Computed values

AlGa2Zn2CuRb2S8 (No. 9); r²SCAN; net spin moment: 0.00 μB/atom
Co2DyBC (No. 107); HSE06; net spin moment: 1.05 μB/atom
cubic double perovskite WMnSr2O6 (No. 225); r²SCAN; net spin moment: 0.50 μB/atom
SrAg2MnV2O8 (C2/c); HSE06; net spin moment: 0.36 μB/atom
In4Ba5Te4S7 (No. 44); r²SCAN; net spin moment: 0.00 μB/atom
GaRuMnTa (No. 216); r²SCAN-L; net spin moment: 0.23 μB/atom
Li4RhH5 (I4/m); r²SCAN; net spin moment: 0.00 μB/atom
BaMnPuSe4 (P21/m); r²SCAN+rVV10; net spin moment: 0.00 μB/atom
UTl2LiSe4 (No. 10); r²SCAN+rVV10; net spin moment: 0.00 μB/atom
Sn3Hf5 (No. 193); r²SCAN; net spin moment: 0.00 μB/atom
PaBr2Cl (No. 44); r²SCAN+rVV10; net spin moment: 0.00 μB/atom
BaNi2F6 (P-31m); r²SCAN (remark: the magnetic order is undecided); net spin moment: 0.44 μB/atom
AlFe3 (No. 225); revTPSS; net spin moment: 1.50 μB/atom [experimental value: saturation moment per atom 1.3 μB]
GaTaMn2 (No. 123); r²SCAN; net spin moment: 0.00 μB/atom
L12 Al3Lu; r²SCAN; net spin moment: 0.00 μB/atom
Mo2Sc5 (No. 139); r²SCAN (remark: the magnetic order is undecided); net spin moment: 0.00 μB/atom
Ca4MgSn3 (I4/mcm); r²SCAN; net spin moment: 0.00 μB/atom
tetragonal PdF2; r²SCAN; net spin moment: 0.00 μB/atom
CaO (Pm-3m); r²SCAN+rVV10; net spin moment: 0.00 μB/atom
CoFeGd2Si2 (No. 115); r²SCAN; net spin moment: 2.38 μB/atom
NiTaCs2S4 (No. 70); r²SCAN+rVV10; net spin moment: 0.00 μB/atom
AcFePtO6 (P312); r²SCAN+U; net spin moment: 0.00 μB/atom
Mn2KF7 (No. 65); PBEsol; net spin moment: 0.80 μB/atom
A15 GaCr3; RPBE; net spin moment: 0.00 μB/atom